HSE06+D3(BJ) predicts that Ga2Sb2Se3Te3 [P2/m, monoclinic] has a theoretical Eg of 0.00 eV.

r²SCAN+rVV10 gives a-Al0.88Hf0.12O1.56 (remark: a learned potential made the glass; this method failed its lab check; its conductivities tend to be low) a thermal conductivity (Allen-Feldman, 100 K) of 0.457 W m-1 K-1, a thermal conductivity (Allen-Feldman, 150 K) of 0.742 W m-1 K-1, a thermal conductivity (Allen-Feldman, 200 K) of 0.970 W m-1 K-1, a thermal conductivity (Allen-Feldman, 250 K) of 1.14 W m-1 K-1, a thermal conductivity (Allen-Feldman, 400 K) of 1.43 W m-1 K-1 and a thermal conductivity (Allen-Feldman, 500 K) of 1.53 W m-1 K-1.

r²SCAN+U predicts that V2Al2O7 [C2/c, monoclinic] has a mean force-constant self-term for Al of 349 N/m, a mean force-constant self-term for V of 500 N/m and a mean force-constant self-term for O of 259 N/m.

HSE06 with spin–orbit coupling gives conduction electrons in AlInZn3Se6 [R3, rhombohedral] a Seebeck coefficient S at room temperature and doping concentration 1e+18 cm⁻³ of -276 uV/K, a Seebeck coefficient S at room temperature and doping concentration 1e+19 cm⁻³ of -108 uV/K and a Seebeck coefficient S at room temperature and doping concentration 1e+20 cm⁻³ of -28 uV/K.

HSE06 gives C13H16ClN3O2S [P-1, triclinic] a theoretical direct band gap of 4.24 eV and a theoretical band gap in the presence of spin-orbit coupling of 4.16 eV.

r²SCAN+rVV10 gives BiLaNa2Te4 [P2/m, monoclinic] a minimum Bi–Te interatomic distance of 3.16 Å, a minimum La–Te interatomic distance of 3.21 Å and a minimum Na–Te interatomic distance of 3.21 Å.

r2SCAN predicts that Ca3Ir2Ga4 [C2/m] has an Ir 5d orbital occupancy per atom of 8.2, an occupied Ir 5d band center relative to the Fermi level of -2.43 eV, a Ga 4s orbital occupancy per atom of 1.3, an occupied Ga 4s band center relative to the Fermi level of -6.54 eV, a Ga 4p orbital occupancy per atom of 2.5 and an occupied Ga 4p band center relative to the Fermi level of -2.85 eV.

r2SCAN gives PdIr3La2Sb4 [P-4m2, tetragonal] a ⟨q_Bader⟩(La) of 1.62 e, a ⟨q_Bader⟩(Ir) of -1.23 e, a ⟨q_Bader⟩(Pd) of -0.56 e and a ⟨q_Bader⟩(Sb) of 0.25 e.

r2SCAN predicts that Zr3MgY2N6 [C2/m, monoclinic] has a CIELAB lightness of 33, a color coordinate a* of 32, a b* (CIELAB color) of -26 and a chroma C* of 41.

r²SCAN+rVV10 gives the rock-salt HoS(100)/hexagonal TaSi2(10-11) interface a separation work of 1.84 J/m², a shortest nearest-neighbour distance across the interface of 2.80 Å and a Φ(HoS) − Φ(TaSi2) of -2.63 eV.

r²SCAN+U gives VZrAmEuO6 [Cm, monoclinic] a magnetization of 1.37 T and a spin polarization of the density of states at the Fermi level of 100 %.

r2SCAN predicts that Pt6IrNi [I4/mmm, tetragonal] has a product of resistivity and electron mean free path along the least favourable axis of 9.74 ×10⁻¹⁶ Ω m² and a spin polarization of the current of -7 %.

r2SCAN gives La2IrGa3 [Fmmm] an abs. cross section per particle volume (small sphere in water, 400–700 nm) of 20 μm²/μm³ and an abs. cross section per particle volume (small sphere in water, 700–1350 nm) of 6.6 μm²/μm³.

r2SCAN gives In3Tm5 [P63/mcm, hexagonal] an abs. cross section per particle volume (small sphere in water, 400–700 nm) of 25 μm²/μm³ and an abs. cross section per particle volume (small sphere in water, 700–1350 nm) of 6.0 μm²/μm³.

r2SCAN gives MoNb2TaC4 [P1, triclinic] (Cm order) a volume per atom of 11.0 Å^3/atom.

r²SCAN+U gives delafossite CoCuO2 [R-3m, rhombohedral] (at 300 K) a κL along a in a single 100 nm grain of 48 W m-1 K-1, a b-axis κph within one 100 nm crystallite of 48 W m-1 K-1 and a κL ∥ c (within one 100 nm grain) of 43 W m-1 K-1.

r2SCAN predicts that Sn2PdIrLa [P21/m, monoclinic] has a La 5d orbital occupancy per atom of 2.0, an occupied La 5d band center relative to the Fermi level of -2.33 eV, a La 4f orbital occupancy per atom of 0.2, an occupied La 4f band center relative to the Fermi level of -1.70 eV, an Ir 5d orbital occupancy per atom of 8.2 and an occupied Ir 5d band center relative to the Fermi level of -2.48 eV.

DD-PBE0 gives Na2LaO6I [R-3] (-2% biaxial strain in the (11-20) plane) a theoretical direct band gap of 6.100 eV.

r2SCAN gives Ir7Mg4As6 [Im-3m, cubic] a minimum Ir–As interatomic distance of 2.53 Å and a minimum Mg–Ir interatomic distance of 2.87 Å.

r2SCAN predicts that Sn3CuTi5 [P63/mcm, hexagonal] has a total spin moment (SOC included) of 2.39 μB per formula unit.

r2SCAN predicts that SrPtIrO6 [P312] has an rms displacement of Sr along c at 298 K of 0.079 Å, an rms vibrational amplitude of strontium in a direction perpendicular to c at 298 K of 0.093 Å, an rms displacement of Pt along c at 298 K of 0.083 Å, an rms vibrational amplitude of platinum in a direction perpendicular to c at 298 K of 0.061 Å, an rms displacement of Ir along c at 298 K of 0.085 Å and an rms vibrational amplitude of iridium in a direction perpendicular to c at 298 K of 0.061 Å.

r2SCAN gives Al6Ga2Mg [C2/m, monoclinic] a hyperbolic window width of 0.00 eV and a mean imaginary dielectric constant ε₂ due to interband transitions at wavelengths of 800 to 2500 nm of 87.

r²SCAN+U gives MnZrB2O6 [R-3, rhombohedral] an electron DOS effective mass of 8.8 m₀, an effective density of states for electrons at room temperature of 6.5e+20 cm⁻³, a spacing of the two lowest conduction bands in the spin channel of the CBM of 0.03 eV, an effective mass of a hole (m*h) of 3.8 m₀, a hole DOS effective mass of 5.3 m₀ and a Nv at room temperature of 3.1e+20 cm⁻³.

r²SCAN+rVV10 predicts that C10H13NO3 [P-1, triclinic] has a C 2p orbital occupancy per atom of 2.6, a VBM-referenced center of mass of the occupied C 2p partial DOS of -4.93 eV, a H 1s orbital occupancy per atom of 0.6, a VBM-referenced center of mass of the occupied H 1s partial DOS of -5.07 eV, an O 2p orbital occupancy per atom of 4.5 and a VBM-referenced center of mass of the occupied O 2p partial DOS of -3.91 eV.

r2SCAN gives Ni3Gd2Si [P63/mmc, hexagonal] (remark: the magnetic order is undecided) a maximum on-site magnetic moment of 7.07 Bohr magnetons, a magnetization of 0.00 T, an abs(P(EF)) of 0.00 % and a lowest energy among non-FM spin configurations, referenced to FM of -3 meV per magnetic atom.

r²SCAN+rVV10 predicts that Ga3AlSb4 [P-43m] (at 300 K) has a phonon frequency at which cumulative κ_lat reaches 50% of the total of 37 1/cm and a phonon frequency at which cumulative κ_lat reaches 90% of the total of 69 1/cm.

r2SCAN predicts that Zn2Ir2SrB [P4/mmm, tetragonal] has a density of states at the Fermi level with spin-orbit coupling of 0.37 per eV per atom.

r2SCAN predicts that Mg3PdCu2In3 [P-62m] has an average Bader volume of Mg of 6.2 Å^3, an average Bader volume of Pd of 28.8 Å^3, an average Bader volume of Cu of 19.8 Å^3 and an average Bader volume of In of 25.5 Å^3.

r2SCAN gives Sc2Ag2CeS6 [C2/m, monoclinic] an Ag 4d orbital occupancy per atom of 9.8, a VBM-referenced center of mass of the occupied Ag 4d partial DOS of -3.20 eV, a Ce 5d orbital occupancy per atom of 2.2, a Ce 4f orbital occupancy per atom of 1.0, a VBM-referenced center of mass of the occupied Ce 4f partial DOS of -1.05 eV and a Sc 3d orbital occupancy per atom of 1.6.

r2SCAN predicts that Ba2ScRuO6 [Fm-3m] (at 600 K) has a cubic-to-harmonic force ratio in percent at classical thermal displacements of 22, a percentage of the inverse lifetime of heat-carrying phonons due to four-phonon collisions of 10 and a percentage of κ_lat carried by phonon coherences of 9.

r2SCAN gives Si on Al's site next to interstitial N in wurtzite AlN [P63mc] an E_bind ((Si_{Al}-N_{i})^•• formed from Si_{Al}^• + N_{i}^•, positive if bound) of -0.61 eV, an E_bind ((Si_{Al}-N_{i})^• formed from Si_{Al}^• + N_{i}^×, positive if bound) of 0.28 eV and an E_bind ((Si_{Al}-N_{i})^× formed from Si_{Al}^• + N_{i}′, positive if bound) of 1.23 eV.

r2SCAN predicts that Tb2Cu2In [P4/mbm] has a wavelength of the dip in R(λ) of 530 nm and a reflectance R(λ_dip) of 43 %.